Computed values

At the r2SCAN meta-GGA level, BaMg2S3 (barium magnesium sulfide) (Immm, no. 71) shows a largest principal value of the r2SCAN BTE lattice thermal conductivity tensor at room temperature of 4.27 W m-1 K-1.
According to r2SCAN+rVV10, Y4Rh3PtSbTe3 (R3m) (temperature: 300) has a largest principal value of the r2SCAN BTE lattice thermal conductivity tensor at room temperature of 3.49 W m-1 K-1, an isotopically pure average lattice thermal conductivity at room temperature (r2SCAN, BTE) of 3.43 W m-1 K-1, a four-phonon scattering fraction for heat-carrying modes at room temperature from the Boltzmann transport equation with r2SCAN of 7.3 %, a r2SCAN BTE mean free path Λ50 at 50% thermal conductivity accumulation at room temperature of 38.9 nm, a phononic thermal conductivity κph parallel to the crystallographic a axis at room temperature from the BTE at the r2SCAN level of 3.36 W m-1 K-1 and a κL along b at room temperature (r2SCAN, phonon BTE) of 3.36 W m-1 K-1.
At the r2SCAN meta-GGA level, ScSrIO6 (P312, no. 149) (temperature: 300) shows a largest principal value of the r2SCAN BTE lattice thermal conductivity tensor at room temperature of 6.56 W m-1 K-1, an isotopically pure average lattice thermal conductivity at room temperature (r2SCAN, BTE) of 5.76 W m-1 K-1, a four-phonon scattering fraction for heat-carrying modes at room temperature from the Boltzmann transport equation with r2SCAN of 5.2 %, a r2SCAN BTE mean free path Λ50 at 50% thermal conductivity accumulation at room temperature of 26.4 nm, a phononic thermal conductivity κph parallel to the crystallographic a axis at room temperature from the BTE at the r2SCAN level of 6.56 W m-1 K-1 and a κL along b at room temperature (r2SCAN, phonon BTE) of 6.56 W m-1 K-1.
At the r2SCAN+rVV10 level, Cu2MgSnTe4 (I-4) (temperature: 300) shows a largest principal value of the r2SCAN BTE lattice thermal conductivity tensor at room temperature of 6.38 W m-1 K-1, an isotopically pure average lattice thermal conductivity at room temperature (r2SCAN, BTE) of 6.47 W m-1 K-1, a four-phonon scattering fraction for heat-carrying modes at room temperature from the Boltzmann transport equation with r2SCAN of 18.8 %, a r2SCAN BTE mean free path Λ50 at 50% thermal conductivity accumulation at room temperature of 141.6 nm, a phononic thermal conductivity κph parallel to the crystallographic a axis at room temperature from the BTE at the r2SCAN level of 6.38 W m-1 K-1 and a κL along b at room temperature (r2SCAN, phonon BTE) of 6.38 W m-1 K-1.
At the r2SCAN meta-GGA level, ZnBeS2 (I-42d) (temperature: 300) shows a largest principal value of the r2SCAN BTE lattice thermal conductivity tensor at room temperature of 21.19 W m-1 K-1, an isotopically pure average lattice thermal conductivity at room temperature (r2SCAN, BTE) of 22.21 W m-1 K-1, a four-phonon scattering fraction for heat-carrying modes at room temperature from the Boltzmann transport equation with r2SCAN of 7.0 %, a r2SCAN BTE mean free path Λ50 at 50% thermal conductivity accumulation at room temperature of 245.3 nm, a phononic thermal conductivity κph parallel to the crystallographic a axis at room temperature from the BTE at the r2SCAN level of 21.19 W m-1 K-1 and a κL along b at room temperature (r2SCAN, phonon BTE) of 21.19 W m-1 K-1.
At the r2SCAN+rVV10 level, ordered Mg0.25Cd0.25Zn0.5Se (I-4, no. 82) (temperature: 300) shows a largest principal value of the r2SCAN BTE lattice thermal conductivity tensor at room temperature of 7.24 W m-1 K-1, an isotopically pure average lattice thermal conductivity at room temperature (r2SCAN, BTE) of 7.21 W m-1 K-1, a r2SCAN+rVV10 four-phonon scattering fraction for heat-carrying modes at room temperature of 16 %, a r2SCAN BTE mean free path Λ50 at 50% thermal conductivity accumulation at room temperature of 147.7 nm, a phononic thermal conductivity κph parallel to the crystallographic a axis at room temperature from the BTE at the r2SCAN level of 7.24 W m-1 K-1 and a κL along b at room temperature (r2SCAN, phonon BTE) of 7.24 W m-1 K-1.
At the r2SCAN meta-GGA level, AlBN2 (I-42d, no. 122) (temperature: 300, grain: 20) shows a largest principal value of the r2SCAN BTE lattice thermal conductivity tensor at room temperature of 120.11 W m-1 K-1, an isotopically pure average lattice thermal conductivity at room temperature (r2SCAN, BTE) of 115.83 W m-1 K-1, a four-phonon scattering fraction for heat-carrying modes at room temperature from the Boltzmann transport equation with r2SCAN of 1.0 %, a r2SCAN BTE mean free path Λ50 at 50% thermal conductivity accumulation at room temperature of 143.9 nm, a phononic thermal conductivity κph parallel to the crystallographic a axis at room temperature from the BTE at the r2SCAN level of 120.11 W m-1 K-1 and a κL along b at room temperature (r2SCAN, phonon BTE) of 120.11 W m-1 K-1.
At the r2SCAN meta-GGA level, ordered CuGaSe1.5S0.5 (C2, no. 5) shows a largest principal value of the r2SCAN BTE lattice thermal conductivity tensor at room temperature of 7.46 W m-1 K-1.
According to r2SCAN meta-GGA, CsLu(SeO3)I2 (P21/m) (temperature: 300) has a largest principal value of the r2SCAN BTE lattice thermal conductivity tensor at room temperature of 0.90 W m-1 K-1, an isotopically pure average lattice thermal conductivity at room temperature (r2SCAN, BTE) of 0.66 W m-1 K-1, a four-phonon scattering fraction for heat-carrying modes at room temperature from the Boltzmann transport equation with r2SCAN of 23.0 %, a r2SCAN BTE mean free path Λ50 at 50% thermal conductivity accumulation at room temperature of 2.9 nm, a phononic thermal conductivity κph parallel to the crystallographic a axis at room temperature from the BTE at the r2SCAN level of 0.74 W m-1 K-1 and a κL along b at room temperature (r2SCAN, phonon BTE) of 0.90 W m-1 K-1.